Simulation summary

| Compound | Space group | Functional | Cell volume (16 atoms) [Å³] |
|---|---|---|---|
| cementite (Fe3C) | Pnma | DFT (PBE) | 151.4 |